Computed values

crystal  symmetry  theory  nearest neighbours (W–O) [Å]  nearest neighbours (K–O) [Å]  nearest neighbours (Ba–O) [Å]
KBa2WO6  P2_1/c  r2SCAN  1.91  2.60  2.64